Compound	Symmetry	Case	Method	Remark	Result	observed
LaScNi2Al4	Amm2	-	r²SCAN	-	modulus of elasticity in shear 44.7 GPa; Young's modulus (Y) 114 GPa; Poisson ratio 0.27; density ρ 4.77 g/cc; bulk modulus B 76.4 GPa; universal elastic anisotropy index 1.7	-
Ta5Rh4Pd	P4/mmm	-	r²SCAN	-	bulk elastic modulus 248 GPa	-
Zr2Zn	I4/mmm	-	r²SCAN	-	rms vibrational amplitude of zirconium along a single axis at T = 0 K 0.040 Å; rms vibrational amplitude of zinc along a single axis at T = 0 K 0.049 Å	-
Sr3EuIrO6	R-3c	151Eu Mössbauer spectrum	r²SCAN	-	Eu Mössbauer isomer shift with respect to EuF3 -0.7 mm/s	-
ErAs (100) (Fm-3m)/SrTiO3 (100) (Pm-3m)	-	-	r2SCAN+rVV10	this method failed a lab check: work of separation	work of separation W_sep 1.90 J/m^2	-
Rh3Cu	R-3m	spin-orbit: if heavy	r2SCAN with the coupling to phonons	-	Sommerfeld constant from r2SCAN with any spin-orbit coupling correction included 15.74 mJ/(mol K²)	-
Zn2SnSiN4	I-4	at 300 K	r²SCAN	-	lattice thermal conductivity along the a axis within a single 100 nm grain 13 W/m·K; b-axis κ_ph within one 100 nm crystallite 13 W/m·K; κ_L ∥ c (within one 100 nm grain) 12 W/m·K	-
C13H15N3O2S	P-1	-	r2SCAN+rVV10	-	band gap pressure coefficient -66.1 meV/GPa; theoretical volumetric deformation potential of the energy gap 0.93 eV; theoretical derivative of the smallest direct gap with respect to ln V 0.76 eV; bulk modulus B 14.1 GPa	-
Fe5Pt6Cu	Cmmm	-	r²SCAN	-	Drude plasma frequency 5.48 eV; √⟨v_F²⟩ 5.96 ×10⁵ m/s; resistivity–mean free path product (ρλ) 13.1 ×10⁻¹⁶ Ω m²; minimum plasma energy ħω_p 5.34 eV; plasma frequency along the direction where it is highest 5.67 eV; ρ × λ (best axis) 11.7 ×10⁻¹⁶ Ω m²	-
SrPdZn	P-6m2	-	HSE06	-	Debye temperature from elastic wave velocities 205.3 K	-
SrY2Ir9	R-3m	-	r²SCAN	-	resistivity × MFP, worst axis 15.9 ×10⁻¹⁶ Ω m²	-
Bi4As2S3	P-3m1	-	r2SCAN and r2SCAN+rVV10	has imaginary modes	electronic part of the relative permittivity (ε_el) 25.7; optical refractive index 5.07; birefringence Δn 1.717; optical reflectivity at photon energies below E_g 0.450; electronic dipole polarizability 50.5 Å³ per formula unit; highest polar LO phonon frequency 242 cm^-1	-
Hg2P3Cl	C2/c	-	r2SCAN+rVV10	-	total magnetic moment per atom 0.00 μB per atom	-
Au6Zn2In	C2/m	-	r²SCAN	-	⟨ε_2^inter⟩ (800–2500 nm) 49	-
Tm2GeTe4	P1	-	r2SCAN+rVV10	-	ΔH_f -1.17 eV/atom	-
AlB2-type MgB2	P6/mmm	at 300 K	r²SCAN	-	median MFP of heat-carrying phonons 28 nm; κ-weighted median phonon speed 7.0 km/s; median phonon scattering time for heat-carrying modes 5.0 ps	-
Nb2WMo4	Fmm2	at 2 GPa	PBEsol	-	DOS within ~0.2 eV of E_F 0.543 states/eV per atom	-
Mg3TeO6	P21/c	-	r2SCAN + spin-orbit coupling	-	valence-band spin-splitting energy 0.00 meV; spin-splitting parameter α of the valence band 0.00 eV Å; conduction-band spin splitting Δ_c 0.00 meV; spin-splitting coefficient α for conduction electrons 0.00 eV Å	-
Fe0.5Mn0.5Al6	Cmcm	statistically disordered mixed crystal	r²SCAN	-	mean abs. μ_spin in Fe spheres 0.45 μ_B; mean abs. μ_spin in Mn spheres 1.29 μ_B	-
La3AlPo6	Cmc21	-	HSE06	-	theoretical minimum direct energy gap 1.56 eV	-
β-Al0.75In0.5Ga0.75O3/β-Al1.5In0.25Ga0.25O3 heterojunction, pseudomorphic on β-Ga2O3(−201)	-	-	a dielectric-dependent hybrid + spin-orbit coupling	this method failed a lab check: barrier for holes	VBO (first layer − the second layer) 0.492 eV	-
FeNiSb	P-62m	-	BEEF-vdW	not the ground state	total magnetic moment per atom 0.76 μB per atom	FeNiSb (C1_b half-Heusler, F-43m): saturation moment per atom 0.787 μB
AgSbSeS	R3m	-	r2SCAN and r2SCAN+rVV10	-	highest polar LO phonon frequency 249 cm^-1	-
non-crystalline (ZnO)0.74(SnO2)0.19(GeO2)0.07	-	-	r2SCAN+rVV10	a learned potential made the glass	density ρ 5.716 g/cc; Young's modulus (Y) 93.937 GPa; average cation coordination 4.550; bond length (mean) 1.993 Å; energy of formation -1.619 eV/atom	-